SrZrCo4Ge4 in C2/m; SevenNet-l3i5 (machine-learned potential); volume of the conventional unit cell (Z = 2): 318.3 Å³
In2ZrTe3 in C2/m; PET-OMat-S (machine-learned potential); unit cell volume: 775.3 Å³; number of formula units Z: 4
NiZrO3 in R-3; rigid-ion Morse (force field); cell volume (hexagonal axes, Z = 6): 352.4 Å³; volume per atom: 11.75 Å³
ZrRhAs in F-43m; PET-OMAD-S+D3(BJ) (machine-learned potential); unit cell volume: 213.8 Å³; number of atoms in the cell: 12
β-GaSe in P63/mmc; LDA; unit cell volume: 190.4 Å³; number of atoms in the cell: 8
K2B12F12·2H2O in P21/c; r2SCAN; volume of the conventional unit cell (Z = 2): 736.0 Å³; volume per atom: 11.50 Å³
MgAs2Te4 in R-3m; HSE06+D3; conventional cell volume (hexagonal axes): 542.0 Å³; number of atoms in the cell: 21
NiPdPt2Sn2 in Pm; PET-OMat-S (machine-learned potential); cell volume (Z = 1): 102.6 Å³
Cu2GaAlO4 in P-3m1; PBEsol+U; conventional cell volume: 84.50 Å³; number of formula units Z: 1; volume per atom: 10.56 Å³
Cu4WO5 in I-4; r2SCAN+rVV10; unit cell volume (Z = 2): 267.4 Å³; volume per atom: 13.37 Å³
ScZrTiNbC4 in Imma; r2SCAN+rVV10; cell volume: 372.1 Å³; number of formula units Z: 4
FrPaO3 in Pm-3m; r2SCAN; unit-cell volume: 88.65 Å³; number of atoms in the cell: 5
La3BiTe3 in R-3; r2SCAN+rVV10; volume of the unit cell (hexagonal axes): 1537 Å³; number of formula units Z: 6; volume per atom: 36.60 Å³
SnGeO4 in P-421m; PBEsol; unit cell volume: 129.2 Å³; number of atoms in the cell: 12
TaV3Ru4 in R-3m; r2SCAN; unit cell volume (hexagonal axes, Z = 3): 339.1 Å³; volume per atom: 14.13 Å³
Sb2Al5P4As3 in R3m; r2SCAN; volume of the unit cell (hexagonal axes): 1012 Å³; number of atoms in the cell: 42